Cl5 Cs1 Sn2 (I4/mcm), electrons
functional: r2SCAN with spin–orbit coupling
max. power factor/τ (Seebeck magnitude ≥ 100 μV/K, T = 300 K): 7.2 ×10¹⁰ W/(m K² s)

half-Heusler HfRhBi, holes
functional: r2SCAN with spin–orbit coupling
remark: The undoped crystal's own electrons and holes change the coefficient by 10 μV/K or more up to 10¹⁸ per cm³ at 600 K and up to 10¹⁹ at 900 K, and the second set's often at heavier doping and lower temperature too. Those values hang on the gap, and on giving electrons and holes the same relaxation time. HSE06 gives these bands a gap of 0.76 eV
max. power factor/τ (Seebeck magnitude ≥ 100 μV/K, T = 600 K): 27 ×10¹⁰ W/(m K² s)

rock-salt SrPo, electrons
functional: HSE06 with spin–orbit coupling
(PF/τ)_max (300 K): 9.8 ×10¹⁰ W/(m K² s)
(PF/τ)_max (600 K): 28 ×10¹⁰ W/(m K² s)
(PF/τ)_max (900 K): 51 ×10¹⁰ W/(m K² s)

Ba1 Cu2 O2 (I41/amd), holes
functional: r2SCAN with spin–orbit coupling
(PF/τ)_max (300 K): 5.4 ×10¹⁰ W/(m K² s)
(PF/τ)_max (600 K): 13 ×10¹⁰ W/(m K² s)
(PF/τ)_max (900 K): 20 ×10¹⁰ W/(m K² s)

Ca1 Ga1 O5 Ta1 (C2/c), electrons
functional: r2SCAN with spin–orbit coupling
(PF/τ)_max (300 K): 7.7 ×10¹⁰ W/(m K² s)
(PF/τ)_max (600 K): 23 ×10¹⁰ W/(m K² s)
(PF/τ)_max (900 K): 39 ×10¹⁰ W/(m K² s)

Li4 Nb1 O12 Ta3 (R3), electrons
functional: HSE06 with spin–orbit coupling
(PF/τ)_max (300 K): 23 ×10¹⁰ W/(m K² s)
(PF/τ)_max (600 K): 35 ×10¹⁰ W/(m K² s)
(PF/τ)_max (900 K): 36 ×10¹⁰ W/(m K² s)

As4 Be2 Ge1 Sn1 (I-4), holes
functional: r2SCAN with spin–orbit coupling
remark: The undoped crystal's own electrons and holes change the coefficient by 10 μV/K or more up to 10¹⁸ per cm³ at 900 K, and the second set's often at heavier doping and lower temperature too. Those values hang on the gap, and on giving electrons and holes the same relaxation time. r2SCAN usually makes a gap too narrow. HSE06 gives these bands a gap of 1.19 eV
(PF/τ)_max (300 K): 7.2 ×10¹⁰ W/(m K² s)
(PF/τ)_max (600 K): 27 ×10¹⁰ W/(m K² s)
(PF/τ)_max (900 K): 55 ×10¹⁰ W/(m K² s)

P1 Sb3 Sn2 Zn2 (C2), holes
functional: HSE06 with spin–orbit coupling
(PF/τ)_max (300 K): 4.4 ×10¹⁰ W/(m K² s)
(PF/τ)_max (600 K): 17 ×10¹⁰ W/(m K² s)
(PF/τ)_max (900 K): 36 ×10¹⁰ W/(m K² s)

Cu2 Mg1 S4 Si1 (I-42m), electrons
functional: r2SCAN with spin–orbit coupling
(PF/τ)_max (300 K): 17 ×10¹⁰ W/(m K² s)
(PF/τ)_max (600 K): 48 ×10¹⁰ W/(m K² s)
(PF/τ)_max (900 K): 76 ×10¹⁰ W/(m K² s)

Ca1 H2 O2 (C2/c), holes
functional: r2SCAN with spin–orbit coupling
(PF/τ)_max (300 K): 11 ×10¹⁰ W/(m K² s)
(PF/τ)_max (600 K): 19 ×10¹⁰ W/(m K² s)
(PF/τ)_max (900 K): 21 ×10¹⁰ W/(m K² s)

Ag1 La1 S2 Se1 Sr1 (Cmcm), holes
functional: r2SCAN with spin–orbit coupling
(PF/τ)_max (300 K): 9.5 ×10¹⁰ W/(m K² s)
(PF/τ)_max (600 K): 22 ×10¹⁰ W/(m K² s)
(PF/τ)_max (900 K): 31 ×10¹⁰ W/(m K² s)

In1 Na1 O2 (R-3m), electrons
functional: r2SCAN with spin–orbit coupling
(PF/τ)_max (300 K): 2.3 ×10¹⁰ W/(m K² s)
(PF/τ)_max (600 K): 6.3 ×10¹⁰ W/(m K² s)
(PF/τ)_max (900 K): 11 ×10¹⁰ W/(m K² s)